Simulation summary

- B20 nickel monosilicide: PBEsol unit cell volume 89.27 Å³, number of formula units Z 4
- MgScAlO4 [Imma]: r2SCAN unit cell volume 293.7 Å³, number of formula units Z 4
- MgIn5Sn [P4/mmm]: r2SCAN unit cell volume (7 atoms) 185.6 Å³, volume per atom 26.51 Å³
- Ni6GeB2 [Immm]: r2SCAN unit cell volume (Z = 4) 347.4 Å³
- MgBi2 [C2/m]: MACE-MPA-0 (machine-learned potential) (remark: doubtful: it relaxed to a cell whose proportions differ from the given one's by over 8%) unit cell volume (Z = 4) 358.2 Å³
- VW2TiSi8 [P4/mmm]: PBEsol unit cell volume (12 atoms) 159.0 Å³
- InBAsSb [Pmm2]: PBE unit cell volume (Z = 1) 94.34 Å³, volume per atom 23.59 Å³
- Ni4MgIn5Sn2 [P-42m]: r2SCAN unit cell volume 233.1 Å³, number of formula units Z 1